Computed values

| crystal | symmetry | theory | remark | result |
|---|---|---|---|---|
| AlLaN$_8$Sc$_6$ | #12 | DFT (PBEsol) | - | unit cell volume 376.5 Å³; number of formula units Z 2; volume per atom 11.77 Å³ |
| CsI$_3$K$_2$ | #164 | MACE-MPA-0 (machine-learned potential) | - | unit cell volume 300.7 Å³; number of atoms in the cell 6 |
| CaC6 | P63/mmc | DFT (r2SCAN) | - | unit cell volume (Z = 2) 144.6 Å³; volume per atom 10.33 Å³ |
| GdI$_6$K$_3$ | #5 | r2SCAN+rVV10 | - | unit cell volume 927.2 Å³; number of formula units Z 2 |
| O$_{32}$Ti$_7$Zn$_{16}$Zr | #5 | r2SCANh | - | unit cell volume 1213 Å³; number of formula units Z 2; volume per atom 10.83 Å³ |
| W | Pm-3n | GFN1-xTB (tight binding) | - | unit cell volume (8 atoms) 141.7 Å³ |
| Ba2Sr3CaO6 | C2 | MACE-MPA-0 (machine-learned potential) | - | unit cell volume (Z = 2) 441.8 Å³; volume per atom 18.41 Å³ |
| LiPbS$_4$U | #74 | DFT (r2SCAN) | - | unit cell volume 683.2 Å³; number of atoms in the cell 28 |
| AgRu$_7$ | #123 | DFT (PBEsol) | - | unit cell volume (8 atoms) 110.4 Å³ |
| YFe4Si2 | Pnnm | DFT (r2SCAN) | - | unit cell volume (Z = 2) 199.2 Å³ |
| In$_{13}$Ni$_4$Th$_3$ | #223 | DFT (r2SCAN) | - | unit cell volume 882.8 Å³; number of formula units Z 2; volume per atom 22.07 Å³ |
| CeZn$_3$ | #63 | DFT (r2SCAN) | - | unit cell volume (16 atoms) 307.8 Å³ |
| CsBiO2 | C2/c | MACE-MPA-0 (machine-learned potential) | - | unit cell volume 421.0 Å³; number of formula units Z 4 |
| IrMn$_3$ | #194 | DFT (PBE) | - | unit cell volume 93.43 Å³; number of formula units Z 2; volume per atom 11.68 Å³ |
| WMoS3Se | P3m1 | GFN1-xTB (tight binding) | doubtful: it relaxed to a cell whose proportions differ from the given one's by over 8% | unit cell volume 106.4 Å³; number of formula units Z 1 |
| Ba4Pd3 | I-43d | DFT (r2SCAN) | - | unit cell volume (Z = 4) 945.8 Å³ |
| TlErTe$_2$ | R$\bar{3}$m, #166 | DFT (r2SCAN) | not the ground state; doubtful: the cell isn't fully relaxed | unit cell volume (hexagonal axes) 412.5 Å³; number of formula units Z 3 |
| Li$_2$Ni$_3$O$_{12}$Te$_2$ | #148 | DFT (r2SCAN) | - | unit cell volume (hexagonal axes, Z = 3) 571.1 Å³ |
| TaNb2W4Ru | R-3m | hybrid DFT (HSE06) | - | unit cell volume (hexagonal axes, 24 atoms) 388.6 Å³ |
| Al$_2$Mg$_2$O$_{15}$Ti$_5$ | #12 | DFT (r2SCAN) | - | unit cell volume 497.8 Å³; number of formula units Z 2; volume per atom 10.37 Å³ |
| Cs$_5$N$_3$Se$_2$ | #15 | DFT (r2SCAN) | - | unit cell volume 1443 Å³; number of formula units Z 4 |
| Be3In | P-6m2 | PET-OMAD-S (machine-learned potential) | - | unit cell volume 52.54 Å³; number of atoms in the cell 4; volume per atom 13.13 Å³ |
| CCo$_3$Sc | #63 | DFT (r2SCAN) | - | unit cell volume (20 atoms) 246.2 Å³ |
| NRe$_2$ | #194 | DFT (LDA) | - | unit cell volume 67.45 Å³; number of formula units Z 2; volume per atom 11.24 Å³ |
| orthorhombic O$_3$SnSr | #62 | DFT (r2SCAN) | - | unit cell volume (20 atoms) 266.6 Å³ |
| ordered Ga$_{0.4}$Al$_{0.6}$Sb | #119 | DFT (PBE) | - | unit cell volume (20 atoms) 603.3 Å³ |
| HfK$_2$O$_4$Pb | #164 | DFT (r2SCAN) | - | unit cell volume 149.2 Å³; number of formula units Z 1 |
| In$_6$GaAlN$_8$ | Pm, #6 | SevenNet-l3i5+D3(BJ) (machine-learned potential) | - | unit cell volume 232.7 Å³; number of formula units Z 1 |
| Co$_3$Mn$_5$Sb$_4$ | #215 | DFT (r2SCAN) | - | unit cell volume 202.7 Å³; number of atoms in the cell 12 |
| B2 HgLa | - | DFT (r2SCAN) | - | unit cell volume 59.14 Å³; number of atoms in the cell 2 |
| HfPtTe$_8$Zr$_2$ | #10 | DFT (LDA) | - | unit cell volume (12 atoms) 328.1 Å³ |
| AsCoS | #198 | DFT (r2SCAN) | - | unit cell volume 171.8 Å³; number of formula units Z 4; volume per atom 14.32 Å³ |